DFT results

Q: What does r2SCAN+rVV10 give for CsSbCl3(210) surface (Pm-3m)?
A: The vacuum work function is 3.83 eV.

Task: estimate the PBEsol result for a (11-20) thin film of W2C (ditungsten carbide) (about 10 Å thick, with Mo for the outermost W).
Answer: vacuum work function 3.58 eV

Q: What does r2SCAN give for Ni2HfSi2(001) surface (I4/mmm) (terminated by half a layer of Hf over Si)?
A: The vacuum work function is 3.71 eV.

Task: estimate the r2SCAN result for Ti4N3(201) surface (Cmmm).
Answer: vacuum work function 3.00 eV

Task: estimate the r2SCAN result for rhombohedral Ti2CuS4(10-11) surface (terminated by Cu over 2 S).
Answer: vacuum work function 5.26 eV

Q: What does r2SCAN give for Pd3Mo2(11-1) surface (C2/m)?
A: The vacuum work function is 4.23 eV.

Task: estimate the r2SCAN+rVV10 result for CrB-type CoY(010) surface (Cmcm).
Answer: vacuum work function 3.17 eV

Task: estimate the r2SCAN+rVV10 result for MoV3S8(100) surface (Cm) (terminated by 2 S over 2 V).
Answer: vacuum work function 5.98 eV

Task: estimate the HSE06 result for the (110) surface of TiRh8 (I4/mmm) (17.1 Å film).
Answer: vacuum work function 4.80 eV

Q: What does PBEsol give for Au6Ca2Sb(10-10) surface (P-3m1) (22.0 Å film)?
A: The vacuum work function is 3.88 eV.

Task: estimate the r2SCAN result for CoMnAs2(10-10) surface (P-3m1).
Answer: vacuum work function 5.01 eV

Task: estimate the r2SCAN result for Zn2AuAg(111) surface (Fm-3m) (terminated by half a layer of Ag over Zn).
Answer: vacuum work function 4.22 eV

Q: What does r2SCAN+rVV10 give for Al2Sc6O(111) surface (Fm-3m)?
A: The vacuum work function is 3.93 eV.

Q: What does r2SCAN+rVV10 give for the (100) surface of Fe3Pt4Ni2 (C2/m) (7.8 Å film)?
A: The vacuum work function is 4.44 eV.

Task: estimate the r2SCAN result for NiAs-type nickel(II) telluride(10-11) surface (P6_3/mmc) (no spin).
Answer: vacuum work function 4.66 eV

Task: estimate the r2SCAN result for GaRh2YSi(100) surface (P4/nmm) (4.1 Å film).
Answer: vacuum work function 4.15 eV

Task: estimate the r2SCAN result for CsCl-type AgLa(100) surface (terminated by La over Ag).
Answer: vacuum work function 2.96 eV

Task: estimate the r2SCAN result for AlFe4Si3(100) surface (P4/mmm) (terminated by Fe2Si2 over Fe2AlSi).
Answer: vacuum work function 4.84 eV

Q: What does r2SCAN give for Zr6N(10-10) surface (P-31m)?
A: The vacuum work function is 3.09 eV.

Task: estimate the r2SCAN+rVV10 result for an ultrathin sheet of Nb2ZrTe6 (C2/m) (1 layer).
Answer: vacuum work function 4.84 eV

Task: estimate the r2SCAN result for CuDyAs2(100) surface (P4/nmm) (terminated by CuDyAs2 over CuDyAs2).
Answer: vacuum work function 3.98 eV

Task: estimate the r2SCAN+rVV10 result for Mn3V2As3(0001) surface (P6_3/mcm).
Answer: vacuum work function 3.97 eV

Q: What does r2SCAN give for GaPdY2(001) surface (P2_1/m) (terminated by Y over Ga)?
A: The vacuum work function is 2.65 eV.

Q: What does r2SCAN give for Zn10LaSr(001) surface (Pmmm) (terminated by half a layer of SrZn over Zn)?
A: The vacuum work function is 2.59 eV.